First-principles data

Within r²SCAN, tetragonal Ti8RhCu3 (space group P4/mmm, tetragonal) is found to have a unit cell volume of 183.1 Å³ and a number of formula units Z of 1.

rhombohedral Sc2MgRh4Ga (space group R-3m, rhombohedral) was studied in r²SCAN, where its conventional cell volume (hexagonal axes, 24 atoms) equals 364.8 Å³.

trigonal Sr4Al5 (space group P-3m1, trigonal) was studied in r²SCAN, where its cell volume equals 258.1 Å³ and its number of atoms in the cell equals 9.

Within PBEsol, rock-salt CoO (space group Fm-3m) (remark: not the ground state) is found to have a unit-cell volume (Z = 4) of 71.88 Å³.

Within HSEsol, tetragonal Ti3NbPd2 (space group P4/mmm, tetragonal) is found to have a volume of the conventional unit cell of 94.05 Å³, a number of formula units Z of 1 and a volume per atom of 15.67 Å³.

tetragonal MnFeCo2 (space group P4/mmm, tetragonal) was studied in r²SCAN, where its volume of the conventional unit cell (4 atoms) equals 45.92 Å³.

Within r²SCAN, Ca(ClO4)2 (space group P-42m) is found to have a unit-cell volume (Z = 1) of 153.3 Å³.

PbInSeBr (space group R3m) was studied in r2SCAN+rVV10, where its unit cell volume (hexagonal axes, 12 atoms) equals 379.8 Å³ and its volume per atom equals 31.65 Å³.

SnGe17As2 (space group I-4) was studied in r2SCAN+rVV10, where its conventional cell volume equals 3730 Å³ and its number of formula units Z equals 8.

Al5AsTeSe3 (space group Imm2) was studied in PET-OMAD-S (machine-learned potential), where its cell volume V equals 404.1 Å³ and its number of atoms in the cell equals 20.

Within PET-OMAD-S (machine-learned potential), orthorhombic Ga2AsSb (space group Pmm2, orthorhombic) is found to have a cell volume (12 atoms) of 305.8 Å³.

Within TM, rhombohedral MgSnAsSb (space group R3m, rhombohedral) is found to have a cell volume (hexagonal axes) of 362.0 Å³ and a number of formula units Z of 3.

tetragonal SrCoCu2O4 (space group P4/mmm, tetragonal) was studied in PBEsol, where its unit-cell volume equals 103.6 Å³ and its number of formula units Z equals 1.

tetragonal Ba4Cu3FeO8 (space group P4_2/mmc, tetragonal) was studied in r²SCAN, where its conventional cell volume (Z = 2) equals 492.2 Å³.

Within LDA, tetragonal Ti2Rh2CoCuAl2 (space group P-4m2, tetragonal) is found to have a cell volume V (Z = 1) of 103.7 Å³ and a volume per atom of 12.96 Å³.

Within MS-PBEl, CuAl5 (space group P2/m) is found to have a cell volume V of 92.86 Å³ and a number of atoms in the cell of 6.

monoclinic CaAu3Sn3 (space group P2_1/m, monoclinic) was studied in r²SCAN, where its unit-cell volume equals 331.9 Å³ and its number of atoms in the cell equals 14.

Ag2CuF4 (space group Cmmm) was studied in r²SCAN, where its unit cell volume equals 224.6 Å³, its number of formula units Z equals 2 and its volume per atom equals 16.04 Å³.

Within r²SCAN, triclinic Ca2AgHgF8 (space group P-1, triclinic) is found to have a unit cell volume (Z = 1) of 166.2 Å³.

Within rigid-ion Morse (force field), rhombohedral CoNiTi2O6 (space group R3, rhombohedral) (remark: not the ground state) is found to have a unit cell volume (hexagonal axes, 30 atoms) of 314.8 Å³.

orthorhombic MgNi2Cl6 (space group Fdd2, orthorhombic) was studied in r2SCAN+U, where its cell volume V (72 atoms) equals 1518 Å³.

Within HSE06, cubic EuAg5 (space group F-43m, cubic) is found to have a unit cell volume of 510.3 Å³ and a number of atoms in the cell of 24.

orthorhombic Ca4NiGa3 (space group Pmm2, orthorhombic) was studied in r2SCAN+rVV10, where its conventional cell volume equals 198.1 Å³, its number of formula units Z equals 1 and its volume per atom equals 24.76 Å³.

Within r2SCAN+rVV10, orthorhombic K4BaP2S8 (space group Ibam, orthorhombic) is found to have a unit-cell volume of 1585 Å³, a number of formula units Z of 4 and a volume per atom of 26.42 Å³.